First-principles data

## RbOH (P21/m), +0.8% biaxial strain in the (001) plane
DFT (PBE) results
longest O–X distance (X = first-shell neighbor): 0.973 Å